Computed values

compound & space group & functional & d$_{NN}$(In–F) [Å] & d$_{NN}$(Sn–F) [Å] \\
\hline
F$_5$InSn & Immm, #71 & DFT (r2SCAN) & 2.05 & 2.28 \\